Ga2La2Sn [Cmcm] was studied in r2SCAN, where its elastic stiffness C44 equals 38.1 GPa, its elastic stiffness C55 equals 61.8 GPa and its elastic stiffness C66 equals 35.8 GPa.

Within r2SCAN, Co2Ir [Cm] is found to have an elastic stiffness C11 of 433 GPa, an elastic stiffness C12 of 160 GPa, an elastic stiffness C13 of 190 GPa, an elastic stiffness C22 of 426 GPa, an elastic stiffness C23 of 196 GPa and an elastic stiffness C33 of 400 GPa.

Within r2SCAN, AlIn2N3 [Cmc2_1] is found to have an elastic stiffness C44 of 71.9 GPa, an elastic stiffness C55 of 69.9 GPa and an elastic stiffness C66 of 76.9 GPa.

Cu5SrZn7 [Imm2] was studied in r2SCAN, where its elastic stiffness C11 equals 181 GPa, its elastic stiffness C12 equals 64.0 GPa, its elastic stiffness C13 equals 60.2 GPa, its elastic stiffness C22 equals 167 GPa, its elastic stiffness C23 equals 36.6 GPa and its elastic stiffness C33 equals 172 GPa.

Within r2SCAN+rVV10 and r2SCAN, AsBa4OSb [I4mm] is found to have an elastic stiffness C11 of 68.7 GPa, an elastic stiffness C12 of 27.3 GPa, an elastic stiffness C13 of 23.7 GPa, an elastic stiffness C33 of 65.7 GPa, an elastic stiffness C44 of 17.9 GPa and an elastic stiffness C66 of 24.9 GPa.

CuMg2(AsO4)2 [P-1] was studied in r2SCAN, where its elastic stiffness C24 equals 6.6 GPa, its elastic stiffness C25 equals 13.0 GPa, its elastic stiffness C26 equals -15.2 GPa, its elastic stiffness C34 equals 24.5 GPa, its elastic stiffness C35 equals 20.7 GPa and its elastic stiffness C36 equals -9.6 GPa.

Within r2SCAN, Sr3P4O13 (strontium tetraphosphate) [P-1] is found to have an elastic stiffness C24 of 17.0 GPa, an elastic stiffness C25 of -8.8 GPa, an elastic stiffness C26 of -11.6 GPa, an elastic stiffness C34 of -10.1 GPa, an elastic stiffness C35 of -10.2 GPa and an elastic stiffness C36 of 5.7 GPa.

Within r2SCAN, AsPd8 [I4/mmm] (remark: elastically unstable) is found to have an elastic stiffness C11 of 255 GPa, an elastic stiffness C12 of 115 GPa, an elastic stiffness C13 of 169 GPa, an elastic stiffness C33 of 195 GPa, an elastic stiffness C44 of 52.4 GPa and an elastic stiffness C66 of -3.8 GPa.